| Crystal | Space group | Method | Hole transport effective mass m*σ from HSE06 bands [m_0] |
|---|---|---|---|
| 3C-GaP | - | a thermal average over PBEsol's bands (fitted to HSE06's, with spin-orbit coupling) | 0.480 |
| Mg2CdTe3 | Cc | a thermal average over PBEsol's bands (fitted to HSE06's, with spin-orbit coupling) | 0.795 |